DFT results

Q: What does r2SCAN+rVV10 give for BaY2Si2O7F2 (P-1, no. 2)?
A: The D_calc is 4.70 g/cm³, the energy above the convex hull of competing phases is -10 meV/atom and the cohesive energy (E_coh) is 6.74 eV atom⁻¹.

Q: What does DFT-PBE give for Ca2IrAu (Fm-3m, no. 225)?
A: The formation enthalpy is -0.5 eV atom⁻¹.

Task: estimate the DFT (r2SCAN) result for WNbAlC (P-6m2).
Answer: computed E_gap 0.0 eV

Q: What does DFT (r2SCAN) give for InPaF6 (R-3, no. 148)?
A: The D_calc is 4.69 g/cm³, the energy above the convex hull of competing phases is 84 meV/atom and the cohesive energy (E_coh) is 5.21 eV atom⁻¹.

Task: estimate the r2SCAN+U result for KCaMnO4 (Fdd2, no. 43).
Answer: volume 15 Å3/atom

Q: What does DFT (r2SCAN) give for TiNi2Si2 (I4/mmm, no. 139) (remark: the magnetic order is undecided)?
A: The maximum magnetic moment on an individual atom is 0.12 Bohr magnetons, the μ_0M is 0.07 T, the magnitude of the spin polarisation P at the Fermi energy is 15 % and the energy of the lowest non-ferromagnetic order relative to the ferromagnetic state is 1 meV per magnetic atom.

Q: What does DFT (r2SCAN) give for NaLiTe (F-43m, no. 216)?
A: The formation enthalpy is -1.1 eV atom⁻¹.

Task: estimate the DFT (r2SCAN) result for CsCaAs (P4/nmm).
Answer: D_calc 3.69 g/cm³